| Formula | Symmetry | Functional | Result |
|---|---|---|---|
| francium copper chloride (Fr2CuCl5) | No. 107 | r²SCAN+rVV10 shifted to the HSE06 gap | RI at 589 nm (polarization ⊥ c) 0.14; refractive index along the c axis at 589 nm 1.05 |
| K2CeYO4 | P2/m | r²SCAN+U shifted to the HSE06 gap | refractive index n for 589 nm light polarised normal to (001) 1.80; real part of the refractive index for E ∥ a at 589 nm 1.88; RI at 589 nm (along b) 1.88 |
| magnesium cobalt iron oxide (Mg30CoFeO32) | No. 123 | r²SCAN+U shifted to the HSE06 gap | RI at 589 nm (polarization ⊥ c) 1.74; refractive index along the c axis at 589 nm 1.75 |
| lithium magnesium palladium oxide (Li2MgPd3O8) | No. 166 | r²SCAN shifted to the HSE06 gap | RI at 589 nm (polarization ⊥ c) 2.62; refractive index along the c axis at 589 nm 2.42 |
| melilite-type Pr2Be2GeO7 | - | r²SCAN shifted to the HSE06 gap | RI at 589 nm (polarization ⊥ c) 1.89; refractive index along the c axis at 589 nm 1.86 |
| magnesium hafnium nitride (MgHfN2) | No. 166 | r²SCAN shifted to the HSE06 gap | RI at 589 nm (polarization ⊥ c) 2.81; refractive index along the c axis at 589 nm 2.58 |
| C16H21NOTi | No. 2 | r²SCAN+rVV10 shifted to the HSE06 gap | refractive index (589 nm, 11° from c) 1.72; index of refraction at 31° to the b-axis for a wavelength of 589 nm 1.88; principal refractive index at 589 nm (45° from a) 2.00 |
| rubidium silver magnesium bromide (Rb3Ag3MgBr8) | No. 166 | r²SCAN+rVV10 shifted to the HSE06 gap | RI at 589 nm (polarization ⊥ c) 1.85; refractive index along the c axis at 589 nm 1.83 |
| TlRe3Se4Cl2 | No. 2 | r²SCAN+rVV10 shifted to the HSE06 gap | refractive index (589 nm, 18° from c) 3.17; index of refraction at 39° to the b-axis for a wavelength of 589 nm 3.29; principal refractive index at 589 nm (13° from a) 3.52 |
| CsKCaCl4 | I4mm | r²SCAN+rVV10 shifted to the HSE06 gap | RI at 589 nm (polarization ⊥ c) 1.61; refractive index along the c axis at 589 nm 1.62 |
| C10H18MgN12O6 | No. 2 | r²SCAN+rVV10 shifted to the HSE06 gap | index of refraction at 34° to the b-axis for a wavelength of 589 nm 1.49; refractive index (589 nm, 54° from c) 1.84; principal refractive index at 589 nm (35° from a) 2.03 |
| C11H18N2O2 | No. 2 | r²SCAN+rVV10 shifted to the HSE06 gap | principal refractive index at 589 nm (3° from a) 1.59; refractive index along the c axis at 589 nm 1.64; refractive index for 589 nm light polarised perpendicular to (010) 1.68 |